Computed values

formula & space group & functional & remark & E$_{f}$ [eV/atom] \\
\hline
PuLaH$_{2}$I$_{4}$ & P-6m2 & r²SCAN+rVV10 & - & -1.4 \\
Al$_{2}$In$_{2}$PSb$_{3}$ & R3m & LDA & - & -0.1 \\
AlSbTe3 & P-3m1 & rev-vdW-DF2 & - & -0.2 \\
VWO4 & I41md & r²SCAN+U & - & -2.3 \\
InGa$_{5}$AsBi$_{5}$ & P3m1 & r²SCAN & - & -0.1 \\
NiFe$_{3}$Mn$_{4}$ & Fmmm & GGA-PBEsol & - & 0.1 \\
Pd$_{3}$Sc$_{2}$ & Cmcm & r²SCAN & - & -0.9 \\
SnRu$_{3}$Cr$_{2}$ & P4/mmm & WC & doubtful & 0.1 \\